Calculated properties

monoclinic ordered Bi₂Se₀.₅S₀.₅Te₂ (No. 12), ordered C2/m structure with 67% unlike-atom pairs
functional: HSE06+D3
total energy with respect to the Pm-ordered phase: -0.036 meV per atom